{"formula": "BiTeCl", "sg": "P63mc", "xc": "DFT-HSE06", "high-frequency dielectric constant ε∞": 8.16, "refractive index n": 2.86, "optical anisotropy Δn": 0.829, "reflectance in the transparent region below the gap": 0.232, "high-frequency polarizability α∞ [Å³ per formula unit]": 16.7}
{"formula": "Pd4CuAg4", "sg": "I4/mmm", "xc": "DFT-r2SCAN", "cell volume per atom [Å³ per atom]": 15.5}
{"formula": "usovite-type Ba2CaCuCr2F14", "xc": "r2SCAN+U", "C44 [GPa]": 30.2, "C55 [GPa]": 24.9, "C66 [GPa]": 31.9, "C15 [GPa]": -3.8, "C25 [GPa]": -3.9, "C35 [GPa]": 0.5}
{"formula": "Cu2PS5", "sg": "P1", "xc": "r2SCAN+rVV10", "cell volume per atom [Å³ per atom]": 20.1}
{"formula": "MoSSe", "sg": "Pnma", "xc": "GFN1-xTB (tight binding)", "remark": "doubtful: it relaxed to a cell whose proportions differ from the given one's by over 8%", "density of states within about 0.4 eV of the Fermi energy [states/eV per atom]": 0.524}
{"formula": "Au2In2Se3S", "sg": "C2", "xc": "r2SCAN+rVV10", "C46 [GPa]": 8.5}
{"formula": "Zn2SnGeP4", "sg": "I-4", "case": "at 300 K", "xc": "DFT-r2SCAN", "50% thermal conductivity accumulation frequency [cm^-1]": 52, "90% thermal conductivity accumulation frequency [cm^-1]": 88}
{"formula": "KPH4", "sg": "Cmcm", "xc": "DFT-r2SCAN", "dNN(H–H) [Å]": 0.75, "nearest-neighbour bond length d(P–H) [Å]": 1.43, "nearest-neighbour bond length d(K–H) [Å]": 2.86}
{"formula": "B substituting for Si at the NiSi2(110)/Si(110) interface", "case": "1.59×10¹⁴ per cm²", "xc": "DFT-HSE06", "remark": "a nearly equal site gives another shift; the reference site may not be converged; an idealized interface; the same calculation in r2SCAN failed its lab check", "energy of segregation from the silicon interior to the interface [eV]": -0.82, "interfacial segregation energy relative to bulk NiSi2 [eV]": -1.19, "partitioning energy (bulk NiSi2 minus bulk Si) [eV]": 0.38}
{"formula": "Sc6SiS5", "sg": "C2/m", "case": "(010) surface, outermost layer Sc2S2, subsurface Sc2SiS", "xc": "DFT-r2SCAN", "outward displacement of the outermost Sc atoms relative to the slab centre [Å]": -0.17, "outward displacement of the outermost S atoms relative to the slab centre [Å]": 0.06}
{"formula": "lead titanate", "sg": "P2/c", "xc": "DFT-HSE06", "high-frequency dielectric constant ε∞": 4.23, "refractive index n": 2.06, "optical anisotropy Δn": 0.167, "reflectance in the transparent region below the gap": 0.120, "high-frequency polarizability α∞ [Å³ per formula unit]": 10.6, "observed": "PbTiO3 (P4mm): electronic permittivity = 7 (300 K), refractive index = 2.668 (ceramic, at 633 nm)"}
{"formula": "FrNa2F3", "sg": "I4/mmm", "xc": "DFT-r2SCAN", "formation energy per atom [eV per atom]": -2.86}
{"formula": "Ba3MgSb2O9", "sg": "P-3m1", "case": "Sb-121 Mossbauer data", "xc": "DFT-r2SCAN", "Sb isomer shift δ (vs. InSb) [mm/s]": 7.86, "Sb Mössbauer quadrupole coupling constant e²qQ [mm/s]": -2.37, "antimony electric field gradient (Vzz) [×10²¹ V/m²]": 5.40, "antimony electric field gradient (EFG) asymmetry parameter": 0.00}
{"formula": "HfCuGe2", "sg": "P4/nmm", "xc": "DFT-r2SCAN", "ΔSC [meV]": 0.094, "λL [nm]": 48, "coherence length ξ [nm]": 980, "phonon-enhanced Sommerfeld coefficient [mJ/(K² mol of formula units)]": 5.1, "sum of the spin-up and spin-down DOS at the Fermi energy [per eV per atom]": 0.37, "plasma frequency [eV]": 4.9}
{"formula": "SrZr4N6", "sg": "P2/m", "xc": "r2SCANh", "cell volume per atom [Å³ per atom]": 14.7}
{"formula": "RhPdAl2", "sg": "P4/mmm", "xc": "DFT-r2SCAN", "C11 [GPa]": 290, "C12 [GPa]": 117, "C13 [GPa]": 171, "C33 [GPa]": 211, "C44 [GPa]": 107, "C66 [GPa]": 94.8}
{"formula": "K2NbBr4F2", "sg": "C2/m", "xc": "r2SCAN+rVV10", "magnitude of the Nb quadrupole coupling constant [MHz]": 50.3, "highest-frequency Nb NQR line [MHz]": 8.37, "fluorine electric field gradient (Vzz) [×10²¹ V/m²]": 1.16, "fluorine electric field gradient (EFG) asymmetry parameter": 0.35}
{"formula": "Nb5Se2S2", "sg": "C2/m", "xc": "DFT-r2SCAN", "⟨q_Bader⟩(Nb) [e]": 0.91, "⟨q_Bader⟩(Se) [e]": -1.03, "⟨q_Bader⟩(S) [e]": -1.25}
{"formula": "Mg2ZnO3", "sg": "P-3m1", "case": "(10-12) surface, ending in Mg2ZnO3 over Mg2ZnO3, from the bulk band edges", "xc": "DFT-r2SCAN", "valence band maximum below the vacuum level [eV]": 5.30}
{"formula": "LaZnGa6", "sg": "P4/mmm", "xc": "DFT-r2SCAN", "lanthanum electric field gradient (Vzz) [×10²¹ V/m²]": -1.53, "lanthanum electric field gradient (EFG) asymmetry parameter": 0.00, "magnitude of the La quadrupole coupling constant [MHz]": 7.63, "highest-frequency La NQR line [MHz]": 1.63, "zinc electric field gradient (Vzz) [×10²¹ V/m²]": -0.22, "zinc electric field gradient (EFG) asymmetry parameter": 0.00}
{"formula": "PbGe2O6", "sg": "P-31m", "xc": "DFT-r2SCAN", "remark": "without LO-TO splitting", "highest-frequency Γ mode without LO–TO splitting [cm^-1]": 703}
{"formula": "C11H11FO2", "sg": "P21", "xc": "r2SCAN+rVV10 shifted to the HSE06 gap", "photon energy at which the direct absorption coefficient reaches 1 μm⁻¹ [eV]": 4.70, "calculated onset energy in excess of the band gap Eg [eV]": 0.06, "photon energy at which the direct absorption coefficient reaches 10 μm⁻¹ [eV]": 4.71, "direct optical absorption coefficient α at λ = 589 nm [per μm]": 0.00, "ideal solar conversion efficiency of a 0.5 micron thick PV cell without phonon-assisted absorption [%]": 0.0}
{"formula": "KHg2PdBr8", "sg": "P-1", "xc": "r2SCAN+rVV10", "conduction-band effective mass along the [110] axis [m0]": 0.62, "effective mass mn* for electrons 3° away from [1−10] [m0]": 5.2, "electron effective mass at 2° from c* [m0]": 11}
{"formula": "InGaAs2(001) covered by ZrGe2", "xc": "r2SCAN with HSE06 band edges", "remark": "this method failed a lab check: a barrier's change between two contacts on one III–V crystal; this method failed a lab check: a barrier's change between two nitrides or other such compounds on Si or Ge", "n-type Schottky barrier [eV]": -0.11, "p-type Schottky barrier [eV]": 0.63}
{"formula": "ScPtSi3", "sg": "Cmmm", "xc": "DFT-r2SCAN", "reflectance at a wavelength of 450 nm [%]": 50, "reflectance at a wavelength of 550 nm [%]": 47, "reflectance at a wavelength of 633 nm [%]": 51, "reflectance at a wavelength of 650 nm [%]": 51}
{"formula": "BaYAgTe2S", "sg": "Cmcm", "xc": "r2SCAN+rVV10", "energy above hull (E_hull) [meV atom⁻¹]": 37, "cohesive energy [eV per atom]": 4.60, "ρ [g/cm3]": 5.93, "ΔHf (incl. SOC) [eV per atom]": -1.627}
{"formula": "C18H14Cl2PdSe2", "sg": "P-1", "xc": "r2SCAN+rVV10", "formation energy per atom [eV per atom]": -0.02}
{"formula": "Al4SbAs3", "sg": "P-43m", "xc": "r2SCANh", "formation energy per atom [eV per atom]": -0.54}
{"formula": "LiWF5", "sg": "C2/c", "xc": "r2SCAN+U", "nearest-neighbour bond length d(Li–F) [Å]": 1.85, "nearest-neighbour bond length d(W–F) [Å]": 1.94}
{"formula": "LaNiZn", "sg": "C2/m", "xc": "DFT-r2SCAN", "number of 5d electrons per lanthanum atom in filled states": 2.6, "normalized first moment of the occupied La 5d projected density of states about EF [eV]": -2.15, "number of 4f electrons per lanthanum atom in filled states": 0.2, "normalized first moment of the occupied La 4f projected density of states about EF [eV]": -1.47, "number of 3d electrons per nickel atom in filled states": 8.9, "normalized first moment of the occupied Ni 3d projected density of states about EF [eV]": -1.82}
{"formula": "FeSnCl4", "sg": "P21/c", "xc": "r2SCAN+U+rVV10", "energy above hull (E_hull) [meV atom⁻¹]": 26, "ρ [g/cm3]": 3.49, "ΔHf (incl. SOC) [eV per atom]": -1.148}
{"formula": "Ca6Au5In", "sg": "Cmmm", "xc": "DFT-r2SCAN", "Im ε_inter at ħω = 3 eV": 6.1, "Im ε_inter at ħω = 5 eV": 5.1}